DFT results

HSE06 + spin-orbit coupling gives electrons in CdIn2SiAs4 in I-42m a S at carrier concentration 1e+18 cm⁻³ and T = 300 K of -154 μV/K and a S at carrier concentration 1e+19 cm⁻³ and T = 300 K of -47 μV/K.

r2SCAN+U predicts that Li₂CrTc₃O₈ in R3m has an energy above hull (E_hull) of 0.0 meV per atom and a density of 5.63 g/cc.

r²SCAN predicts that FeBe₃ in P4/mmm (uniaxial strain ε = -1.6% along [110]) (remark: not the ground state) has a magnetic moment per atom of 0.00 μB per atom.

r²SCAN gives CaNi₂Ga₅ in Immm a formation energy from the elements of -0.45 eV/atom.

r²SCAN gives Y2GeWO8 in I-4m2 a shear elastic modulus of 52 GPa and a Young's modulus of 138 GPa.

rev-vdW-DF2 gives Mo2STeSe2 in Pm a formation energy from the elements of -0.59 eV/atom.

r²SCAN gives V₄Mo₂Al₃C₃ in C2/c an electronic DOS at the Fermi energy of 0.46 per eV per atom.

r²SCAN gives amorphous Ta60Si40 oxide (remark: a learned potential made the glass) a total dielectric constant (electronic + ionic) of 10.538.

r²SCAN gives Ba₃ZnSi₂ in P2₁/c an energy above hull (E_hull) of 42 meV per atom, a cohesive energy per atom of 3.24 eV/atom and a density of 3.92 g/cc.

r²SCAN gives Ca2Sn in Pnma an elastic stiffness C44 of 20.4 GPa, an elastic stiffness C55 of 19.3 GPa and an elastic stiffness C66 of 29.1 GPa.

r²SCAN gives GdScS₃ in Pnma a shear elastic modulus of 38.7 GPa, a Young's modulus of 100 GPa, a transverse contraction ratio of 0.29, a density of 4.60 g/cc, a bulk modulus of 78.4 GPa and a universal elastic anisotropy (AU) of 0.51.

r²SCAN predicts that the (001) Ba₂Zn₂B₆O₁₃ surface in P-1 (outermost layer O, subsurface Zn) has a change in distance of the outermost O atoms from the slab midplane on relaxation of 0.05 Å.

r²SCAN predicts that the (111) thortveitite-type magnesium diarsenate surface (outermost layer O, subsurface O and Mg) has a calculated surface bandgap Eg of 3.69 eV.

HSE06 predicts that TlAgBi2SnSe3S2 in R3m has a calculated minimum vertical gap between the valence and conduction bands of 0.39 eV.

r2SCAN+U shifted to the HSE06 gap predicts that Ca₄Al₃CrSiBO₁₄ in P1 has an energy at which direct absorption first reaches 1 per micrometre of 4.04 eV, a calculated E_onset − Eg of 0.17 eV, an energy at which direct absorption first reaches 10 per micrometre of 6.49 eV, a direct absorption coefficient at 589 nm of 0.00 per μm and an ideal solar cell efficiency η (thickness L = 0.5 μm, direct absorption) of 0.0 %.

r2SCAN+rVV10 gives the 119Sn Mössbauer spectrum of ZrSnS4 in Pmn21 a tin isomer shift referenced to SnO₂ or CaSnO₃ of 1.09 mm/s, a quadrupole splitting ΔEQ of Sn of -0.44 mm/s, a Sn-site Vzz of 5.28 ×10²¹ V/m² and a (Vxx − Vyy)/Vzz at the Sn site of 0.16.